According to SevenNet-0 (machine-learned potential), trigonal CrMo₂WN₄ (P3m1) has an energy of formation of -0.4 eV/atom.
At the PET-OMat-S (machine-learned potential) level, tetragonal Nb₇V (P4/mmm) shows an energy of formation of 0.0 eV/atom.
According to GGA-PBEsol, cubic Ga₁₂V (Im3̄) has an energy of formation of -0.1 eV/atom.
According to r²SCAN, trigonal In₃ScS₆ (P3̄1c) has an energy of formation of -1.0 eV/atom.
According to r2SCAN+rVV10, monoclinic PuLi₂Rb₂Te₄ (C2/m) has an energy of formation of -1.3 eV/atom.
According to r²SCAN, rhombohedral W₃RhScO₁₂ (R3̄) has an energy of formation of -2.3 eV/atom.
At the HSE level, Rh5Co (P-3m1) (remark: doubtful: it includes the strain energy of another functional's geometry) shows an energy of formation of 0.0 eV/atom.
According to r²SCAN, hexagonal Ir₆SrSi₄ (P6̄m2) has an energy of formation of -0.8 eV/atom.